Computed values

Compound, Symmetry, Functional, Result
Co2Nb2PbSn, "P-4m2, tetragonal", PBEsol, volume of the unit cell (Z = 1) 104.5 Å³
Co6NbTa, "P-6m2, hexagonal", PBEsol, unit-cell volume 92.37 Å³; number of formula units Z 1; volume per atom 11.55 Å³